Computed values

Task: estimate the r²SCAN result for Cu5Sn4Sb2 (P-3m1).
Answer: net magnetic moment 0.00 μB/atom

Task: estimate the r²SCAN result for Li₄VO₄F (Cc).
Answer: net magnetic moment 0.00 μB/atom

Task: estimate the GGA-PBEsol result for ScTiCu (Cmmm) (remark: doubtful).
Answer: net magnetic moment 0.06 μB/atom

Q: What does r²SCAN give for TiAg₂ (Cmcm) (remark: not the ground state)?
A: The net magnetic moment is 0.25 μB/atom.

Task: estimate the r²SCAN result for Sc₄TiS₈ (R-3m).
Answer: net magnetic moment 0.00 μB/atom

Q: What does HSE give for RbSc3Ta2W2O16 (C2/m)?
A: The net magnetic moment is 0.00 μB/atom.

Task: estimate the r²SCAN result for VMnH₄ (P4/mmm).
Answer: net magnetic moment 0.00 μB/atom

Q: What does r²SCAN give for A15 V3Au (Pm-3n)?
A: The net magnetic moment is 0.00 μB/atom.

Task: estimate the MS-B86bl result for CoPd₅ (P-62m) (under biaxial strain of +1.5% in the (10-10) plane).
Answer: net magnetic moment 0.67 μB/atom

Task: estimate the r²SCAN result for Y3Ru4Al12 (P63/mmc).
Answer: net magnetic moment 0.04 μB/atom

Q: What does r2SCAN+U give for Rb₂Mn(HPO₄)(H₂PO₄)F₂ (P2₁)?
A: The net magnetic moment is 0.22 μB/atom.

Q: What does GGA-PBEsol give for SrLa2Si2S2 (R-3m)?
A: The net magnetic moment is 0.00 μB/atom.

Q: What does revPBE+D3 give for CuF (F-43m)?
A: The net magnetic moment is 0.00 μB/atom.

Q: What does vdW-DF2 give for Ni₅Cu₇ (P3m1) (under biaxial strain of -1.2% in the (0001) plane)?
A: The net magnetic moment is 0.12 μB/atom.

Q: What does HSE give for MgSn₂O₃ (Pnma)?
A: The net magnetic moment is 0.00 μB/atom.

Q: What does r2SCAN+rVV10 give for Cu3VS3 (C2/m)?
A: The net magnetic moment is 0.29 μB/atom.

Task: estimate the GGA-PBEsol result for MnS (manganese monosulfide) (P6₃mc) (with the lattice vectors of MgS).
Answer: net magnetic moment 2.49 μB/atom

Q: What does r²SCAN give for La₁₂Co₅Bi (Immm)?
A: The net magnetic moment is 0.01 μB/atom.

Q: What does r²SCAN give for SmAgUO₅ (Pbca) (remark: 4f moments left out)?
A: The net magnetic moment is 0.00 μB/atom.

Q: What does r2SCAN+rVV10 give for CaTiSb₂ (R-3m)?
A: The net magnetic moment is 0.00 μB/atom.

Task: estimate the r2SCAN+rVV10 result for NaNd₃Te₄ (P6₃/mmc) (remark: 4f moments left out).
Answer: net magnetic moment 0.00 μB/atom

Q: What does HSE give for MnSiAl (P4₂/mmc)?
A: The net magnetic moment is 1.03 μB/atom.

Q: What does r²SCAN give for beta-disodium diuranate?
A: The net magnetic moment is 0.00 μB/atom.

Task: estimate the r²SCAN result for LaRhGa₄ (Cmcm).
Answer: net magnetic moment 0.00 μB/atom